Computed values

According to r²SCAN+rVV10, Te-Si-S glass (25 at.% Si and 25 at.% S, balance Te) (remark: a learned potential made the glass) has a density of 3.90 g/cm³. According to SCAN+rVV10, monoclinic InGa2P2Sb [Cm] has an electron effective mass of 0.06 electron masses. According to HSE, substitutional S on the Ta site in O-Ta glass (28.6 at.% Ta, balance O) (averaged over sites) (remark: this method missed its lab check; a learned potential made the glass; often inside a band) has a vertical level above valence band (charge 0 to +1) of 0.11 eV and a vertical level below conduction band (charge 0 to +1) of 4.78 eV. Measurements on ZnSe (F-43m) find a defect level below the conduction band of 1.98 eV (single crystal, for Cu, acceptor, Cu on Zn site, singly negative to neutral). Measurements on ZnSe (zinc blende, F-43m) find a defect level above the valence band of 0.75 eV (for Cu, acceptor). At the HSE level, substitutional Cu on the Zn site in zincblende ZnSe [F-43m] (remark: further charges may be stable) shows a transition level above valence band (0/-1) of 0.72 eV and a transition level below conduction band (0/-1) of 1.70 eV. At the HSE level, monoclinic Ti3GeO8 [P2] shows a static dielectric constant of 46.2. According to r²SCAN, orthorhombic BaCaSn [Pnma] (absolute temperature 300 K) has a median free path (heat carriers) of 26 nm, a median speed (heat carriers) of 1.8 km/s and a median lifetime (heat carriers) of 15 ps. According to rVV10, monoclinic C6H9AlF3NO [P21/c] has a bulk modulus of 12 GPa. At the r²SCAN+rVV10 level, monoclinic Ca3AsP [P21/c] shows a mean on site force constant (Ca) of 77 N/m, a mean on site force constant (As) of 86 N/m and a mean on site force constant (P) of 96 N/m. According to r²SCAN, orthorhombic Sr2Rh4Bi3 [Cmce] has a states at the Fermi level per eV per atom of its element (Sr 4d) of 0.28, a states at the Fermi level per eV per atom of its element (Rh 4d) of 0.79, a states at the Fermi level per eV per atom of its element (Bi 6s) of 0.067 and a states at the Fermi level per eV per atom of its element (Bi 6p) of 0.48. At the r²SCAN+U level, trigonal MgMnAsO6 [P-31c] (absolute temperature 600 K) (remark: metallic, and in good metals electrons carry most of the heat; the lattice part leaves out scattering by electrons, so may be too high) shows a lattice thermal conductivity (a) of 4.6 W/(m K), a lattice thermal conductivity (b) of 4.6 W/(m K) and a lattice thermal conductivity (c) of 2.4 W/(m K). At the r²SCAN level, monoclinic Ba2Ag2Au [C2/m] shows a colour CIELAB (L*) of 77, a colour CIELAB (a*) of 3, a colour CIELAB (b*) of 4 and a colour CIELAB (C*) of 5. At the r²SCAN level, orthorhombic Ba2SbO5 [Pnma] shows a plasma frequency of 0.90 eV, a rms Fermi velocity of 1.01 ×10⁵ m/s, a resistivity times mean free path of 68.5 ×10⁻¹⁶ Ω m², a lowest plasma frequency of 0.62 eV, a highest plasma frequency of 1.09 eV and a resistivity times mean free path along best axis of 50.9 ×10⁻¹⁶ Ω m². According to r²SCAN, monoclinic DyTiO3Cl [C2/m] has an electron Frohlich coupling of 7.78 and a mean longitudinal polar phonon of 65 meV. According to r²SCAN, tetragonal CeCuOSe [P4/nmm] has a magnetic moment of 0.25 μB per atom. According to r²SCAN, Y4MgRuZn2 [R-3m] has a plasma frequency of 3.30 eV, a rms Fermi velocity of 4.10 ×10⁵ m/s, a resistivity times mean free path of 19.6 ×10⁻¹⁶ Ω m², a lowest plasma frequency of 2.47 eV, a highest plasma frequency of 3.65 eV and a resistivity times mean free path along best axis of 16.0 ×10⁻¹⁶ Ω m². According to r²SCAN, orthorhombic Ti3Ni2Ir [Cmmm] has a density of 9.02 g/cm³. At the r²SCAN level, tetragonal Sc5Co2Ni [I4/mcm] shows a states at the Fermi level of 0.66 per eV per atom. According to r²SCAN, the (110) face of A15 Nb3Bi (half a plane of Bi termination above Nb) has a tensile surface stress averaged over directions of 3.1 N/m. According to r²SCAN, cubic RbMgBO3 [P213] (absolute temperature 600 K) has a median free path (heat carriers) of 10 nm, a median speed (heat carriers) of 2.5 km/s and a median lifetime (heat carriers) of 3.1 ps. At the SCAN+rVV10 level, orthorhombic YNiB2 [Amm2] shows a volume of 13.5 Å³ per atom. According to r²SCAN, orthorhombic Pb4Zr2Sb2O13 [Imm2] has an electrons per atom (filled shells, Sb 5s) of 0.7, a band centre from the valence band top (filled shells, Sb 5s) of -8.01 eV, an electrons per atom (filled shells, Sb 5p) of 1.0, a band centre from the valence band top (filled shells, Sb 5p) of -4.65 eV, an electrons per atom (filled shells, O 2p) of 5.0 and a band centre from the valence band top (filled shells, O 2p) of -2.25 eV. At the r²SCAN level, La2Pd5P2 [P4/mmm] shows a field gradient Vzz (P) of 8.46 ×10²¹ V/m² and a field gradient's asymmetry (P) of 0.00. According to r²SCAN, orthorhombic Ti3Rh [Immm] has a unscreened plasma energy of free electrons of 3.71 eV, a least unscreened plasma energy over polarisations of 2.76 eV, a lowest plasmon of 9.69 eV, a plasmonic quality −ε1/ε2 at 633 nm of 0.24, a sunlight absorbed by an opaque piece of 38 % and a daylight through a 10 nm film of 21 %. According to r²SCAN+rVV10 shifted to the HSE06 gap, tetragonal MgGa2Te4 [I422] has a refractive index at long wavelengths of 3.60, an electronic permittivity of 12.9, a refractive index at 589 nm of 4.28, a birefringence at long wavelengths of 0.363, a birefringence at 589 nm of 1.258 and an onset of direct absorption at 1 per μm of 0.63 eV. According to r²SCAN, cubic Fe3PdC [Pm-3m] has a density of states within about 0.2 eV of the Fermi level of 0.656 states/eV per atom, a spin polarisation near the Fermi level of -65.40 % and a largest spin moment on one atom of 2.804 μB. According to r²SCAN+rVV10, a film of ZnSe (110) [F-43m] on Ga2O3 (100) [C2/m] has a work of separation of 0.347 J/m², a shortest distance across of 2.11 Å and an interface dipole of 0.220 eV. At the HSE level, RbAg5F8 [C2/m] shows a sizes of the largest moments within atomic spheres (Ag) of 0.37 μB and a sizes of the largest moments within atomic spheres (F) of 0.10 μB. At the r²SCAN+U level, triclinic CaCoP2O7 [P-1] shows an elastic constant (C45) of 5.1 GPa, an elastic constant (C46) of 10.0 GPa and an elastic constant (C56) of -4.4 GPa. According to r²SCAN, YPt2Si2 [P4/nmm] has an interband ε2 (0.5 eV) of 42, an interband ε2 (0.75 eV) of 22, an interband ε2 (1 eV) of 19, an interband ε2 (1.25 eV) of 21, an interband ε2 (1.5 eV) of 17 and an interband ε2 (2 eV) of 9.7. At the r²SCAN+rVV10 level, rhombohedral NbTe2 [R3m] shows a unscreened plasma energy of free electrons of 1.67 eV, a least unscreened plasma energy over polarisations of 1.01 eV, a lowest plasmon of 6.97 eV, an interband onset of 0.59 eV, a sunlight absorbed by an opaque piece of 63 % and a daylight through a 10 nm film of 36 %. According to r²SCAN, tetragonal Pd6GeBi [P4/mmm] has a states at Fermi level with spin-orbit coupling of 0.43 per eV per atom. According to r²SCAN, tetragonal Mn4CoAl5 [P4/mmm] (-0.5% (001) biaxial strain) has a magnetic moment of 1.05 μB per atom.